Calculated properties

- Nb-Ru-Au compound Nb<sub>12</sub>RuAu<sub>3</sub> (#47): DFT-r2SCAN orbital-resolved DOS at E<sub>F</sub> for Nb 4d (eV⁻¹ per Nb atom) 1.28, orbital-resolved DOS at E<sub>F</sub> for Ru 4d (eV⁻¹ per Ru atom) 0.42, orbital-resolved DOS at E<sub>F</sub> for Au 5d (eV⁻¹ per Au atom) 0.30
- Nb-Cu-Sn compound NbCuSn (#62): DFT-r2SCAN orbital-resolved DOS at E<sub>F</sub> for Nb 4d (eV⁻¹ per Nb atom) 0.25, orbital-resolved DOS at E<sub>F</sub> for Cu 3d (eV⁻¹ per Cu atom) 0.025, orbital-resolved DOS at E<sub>F</sub> for Sn 5s (eV⁻¹ per Sn atom) 0.004, orbital-resolved DOS at E<sub>F</sub> for Sn 5p (eV⁻¹ per Sn atom) 0.033
- V-Ni-Sn compound V<sub>2</sub>Ni<sub>9</sub>Sn (#123): DFT-r2SCAN orbital-resolved DOS at E<sub>F</sub> for V 3d (eV⁻¹ per V atom) 1.71, orbital-resolved DOS at E<sub>F</sub> for Ni 3d (eV⁻¹ per Ni atom) 0.45, orbital-resolved DOS at E<sub>F</sub> for Sn 5s (eV⁻¹ per Sn atom) 0.013, orbital-resolved DOS at E<sub>F</sub> for Sn 5p (eV⁻¹ per Sn atom) 0.40
- strontium platinum antimonide (SrPtSb) (#194): r2SCAN+rVV10 orbital-resolved DOS at E<sub>F</sub> for Sr 4d (eV⁻¹ per Sr atom) 0.31, orbital-resolved DOS at E<sub>F</sub> for Pt 5d (eV⁻¹ per Pt atom) 0.45, orbital-resolved DOS at E<sub>F</sub> for Sb 5s (eV⁻¹ per Sb atom) 0.025, orbital-resolved DOS at E<sub>F</sub> for Sb 5p (eV⁻¹ per Sb atom) 0.70